formula & space group & case & method & remark & result \\
\hline
InNbF$_{6}$ & R-3 & - & r2SCAN+rVV10, harmonic & - & lowest zone-centre optical mode frequency calculated with r2SCAN (negative if imaginary) 23 1/cm; largest vibrational wavenumber at the Brillouin-zone centre (r2SCAN, LO shift omitted) 663 1/cm; softest cell-doubling zone-boundary phonon in r2SCAN (imaginary frequencies given as negative) 21 1/cm; frequency of the most unstable phonon mode from r2SCAN (negative, or 0 if all modes are stable) 0 1/cm; highest r2SCAN phonon frequency 678 1/cm; r²SCAN mean phonon frequency 250 1/cm \\
germanium dichloride & Fdd2 & - & r2SCAN, harmonic & relaxed again to a c axis 15% longer than its try's & lowest zone-centre optical mode frequency calculated with r2SCAN (negative if imaginary) -34 1/cm; largest vibrational wavenumber at the Brillouin-zone centre (r2SCAN, LO shift omitted) 321 1/cm; softest cell-doubling zone-boundary phonon in r2SCAN (imaginary frequencies given as negative) -33 1/cm; frequency of the most unstable phonon mode from r2SCAN (negative, or 0 if all modes are stable) -34 1/cm; highest r2SCAN phonon frequency 330 1/cm \\
double perovskite Ba$_{2}$YSbO$_{6}$ & - & - & r2SCAN, harmonic & - & lowest zone-centre optical mode frequency calculated with r2SCAN (negative if imaginary) 26 1/cm; largest vibrational wavenumber at the Brillouin-zone centre (r2SCAN, LO shift omitted) 760 1/cm; softest cell-doubling zone-boundary phonon in r2SCAN (imaginary frequencies given as negative) 80 1/cm; frequency of the most unstable phonon mode from r2SCAN (negative, or 0 if all modes are stable) 0 1/cm; highest r2SCAN phonon frequency 760 1/cm; r²SCAN mean phonon frequency 296 1/cm \\
LaRe$_{4}$Ge$_{2}$ & Cmmm & element: Ge & r2SCAN, harmonic & - & lowest zone-centre optical mode frequency calculated with r2SCAN (negative if imaginary) 95 1/cm; largest vibrational wavenumber at the Brillouin-zone centre (r2SCAN, LO shift omitted) 246 1/cm; softest cell-doubling zone-boundary phonon in r2SCAN (imaginary frequencies given as negative) 49 1/cm; frequency of the most unstable phonon mode from r2SCAN (negative, or 0 if all modes are stable) 0 1/cm; highest r2SCAN phonon frequency 265 1/cm; r²SCAN mean phonon frequency 160 1/cm \\
YFe4P12 & Im-3 & - & r2SCAN, harmonic & - & lowest zone-centre optical mode frequency calculated with r2SCAN (negative if imaginary) 101 1/cm; largest vibrational wavenumber at the Brillouin-zone centre (r2SCAN, LO shift omitted) 418 1/cm; softest cell-doubling zone-boundary phonon in r2SCAN (imaginary frequencies given as negative) 86 1/cm; frequency of the most unstable phonon mode from r2SCAN (negative, or 0 if all modes are stable) 0 1/cm; highest r2SCAN phonon frequency 447 1/cm; r²SCAN mean phonon frequency 304 1/cm \\
Bi$_{2}$Th$_{3}$O$_{7}$Se$_{2}$ & P-3m1 & - & r2SCAN+rVV10, harmonic & - & lowest zone-centre optical mode frequency calculated with r2SCAN (negative if imaginary) 18 1/cm; largest vibrational wavenumber at the Brillouin-zone centre (r2SCAN, LO shift omitted) 575 1/cm; softest cell-doubling zone-boundary phonon in r2SCAN (imaginary frequencies given as negative) 6 1/cm; frequency of the most unstable phonon mode from r2SCAN (negative, or 0 if all modes are stable) 0 1/cm; highest r2SCAN phonon frequency 591 1/cm; r²SCAN mean phonon frequency 244 1/cm \\
RbBi2IF6 & Cmmm & - & r2SCAN+rVV10, harmonic & - & lowest zone-centre optical mode frequency calculated with r2SCAN (negative if imaginary) 35 1/cm; largest vibrational wavenumber at the Brillouin-zone centre (r2SCAN, LO shift omitted) 404 1/cm; softest cell-doubling zone-boundary phonon in r2SCAN (imaginary frequencies given as negative) -52 1/cm; frequency of the most unstable phonon mode from r2SCAN (negative, or 0 if all modes are stable) -52 1/cm; highest r2SCAN phonon frequency 465 1/cm \\
yttrium dialuminide & Fd-3m & - & r2SCAN, harmonic & - & lowest zone-centre optical mode frequency calculated with r2SCAN (negative if imaginary) 163 1/cm; largest vibrational wavenumber at the Brillouin-zone centre (r2SCAN, LO shift omitted) 391 1/cm; softest cell-doubling zone-boundary phonon in r2SCAN (imaginary frequencies given as negative) 114 1/cm; frequency of the most unstable phonon mode from r2SCAN (negative, or 0 if all modes are stable) 0 1/cm; highest r2SCAN phonon frequency 391 1/cm; r²SCAN mean phonon frequency 209 1/cm \\
NbBS & P-3m1 & - & r2SCAN+rVV10, harmonic & - & lowest zone-centre optical mode frequency calculated with r2SCAN (negative if imaginary) 136 1/cm; largest vibrational wavenumber at the Brillouin-zone centre (r2SCAN, LO shift omitted) 699 1/cm; softest cell-doubling zone-boundary phonon in r2SCAN (imaginary frequencies given as negative) 20 1/cm; frequency of the most unstable phonon mode from r2SCAN (negative, or 0 if all modes are stable) 0 1/cm; highest r2SCAN phonon frequency 714 1/cm; r²SCAN mean phonon frequency 375 1/cm \\
LiNpO$_{4}$ & R-3m & element: Li & r2SCAN, harmonic & - & lowest zone-centre optical mode frequency calculated with r2SCAN (negative if imaginary) 104 1/cm; largest vibrational wavenumber at the Brillouin-zone centre (r2SCAN, LO shift omitted) 785 1/cm; softest cell-doubling zone-boundary phonon in r2SCAN (imaginary frequencies given as negative) 53 1/cm; frequency of the most unstable phonon mode from r2SCAN (negative, or 0 if all modes are stable) 0 1/cm; highest r2SCAN phonon frequency 920 1/cm; r²SCAN mean phonon frequency 334 1/cm \\
PdPt$_{2}$Cl$_{6}$ & C2/m & - & r2SCAN+rVV10, harmonic & - & lowest zone-centre optical mode frequency calculated with r2SCAN (negative if imaginary) 48 1/cm; largest vibrational wavenumber at the Brillouin-zone centre (r2SCAN, LO shift omitted) 357 1/cm; softest cell-doubling zone-boundary phonon in r2SCAN (imaginary frequencies given as negative) 28 1/cm; frequency of the most unstable phonon mode from r2SCAN (negative, or 0 if all modes are stable) 0 1/cm; highest r2SCAN phonon frequency 358 1/cm; r²SCAN mean phonon frequency 197 1/cm \\
RbKPtP$_{2}$ & Cmcm & element: Rb & r2SCAN+rVV10, harmonic & - & lowest zone-centre optical mode frequency calculated with r2SCAN (negative if imaginary) 41 1/cm; largest vibrational wavenumber at the Brillouin-zone centre (r2SCAN, LO shift omitted) 507 1/cm; softest cell-doubling zone-boundary phonon in r2SCAN (imaginary frequencies given as negative) 32 1/cm; frequency of the most unstable phonon mode from r2SCAN (negative, or 0 if all modes are stable) 0 1/cm; highest r2SCAN phonon frequency 508 1/cm; r²SCAN mean phonon frequency 157 1/cm \\
KPaO3 & Pm-3m & element: K & r2SCAN+rVV10, harmonic & - & lowest zone-centre optical mode frequency calculated with r2SCAN (negative if imaginary) 110 1/cm; largest vibrational wavenumber at the Brillouin-zone centre (r2SCAN, LO shift omitted) 455 1/cm; softest cell-doubling zone-boundary phonon in r2SCAN (imaginary frequencies given as negative) -62 1/cm; frequency of the most unstable phonon mode from r2SCAN (negative, or 0 if all modes are stable) -62 1/cm; highest r2SCAN phonon frequency 835 1/cm; ω$_{tilt}$ of the octahedra in r2SCAN (< 0 if imaginary) -62 1/cm \\
NbO$_{2}$(OCN) & Cm & - & r2SCAN, harmonic & - & lowest zone-centre optical mode frequency calculated with r2SCAN (negative if imaginary) 97 1/cm; largest vibrational wavenumber at the Brillouin-zone centre (r2SCAN, LO shift omitted) 2279 1/cm; softest cell-doubling zone-boundary phonon in r2SCAN (imaginary frequencies given as negative) -51 1/cm; frequency of the most unstable phonon mode from r2SCAN (negative, or 0 if all modes are stable) -51 1/cm; highest r2SCAN phonon frequency 2387 1/cm \\
calcium chloride & Fd-3m & - & r2SCAN, harmonic & - & lowest zone-centre optical mode frequency calculated with r2SCAN (negative if imaginary) 38 1/cm; largest vibrational wavenumber at the Brillouin-zone centre (r2SCAN, LO shift omitted) 291 1/cm; softest cell-doubling zone-boundary phonon in r2SCAN (imaginary frequencies given as negative) 21 1/cm; frequency of the most unstable phonon mode from r2SCAN (negative, or 0 if all modes are stable) 0 1/cm; highest r2SCAN phonon frequency 305 1/cm; r²SCAN mean phonon frequency 164 1/cm \\
NaTaN$_{2}$ & R-3m & - & r2SCAN, harmonic & - & lowest zone-centre optical mode frequency calculated with r2SCAN (negative if imaginary) -55 1/cm; largest vibrational wavenumber at the Brillouin-zone centre (r2SCAN, LO shift omitted) 679 1/cm; softest cell-doubling zone-boundary phonon in r2SCAN (imaginary frequencies given as negative) -55 1/cm; frequency of the most unstable phonon mode from r2SCAN (negative, or 0 if all modes are stable) -55 1/cm; highest r2SCAN phonon frequency 719 1/cm \\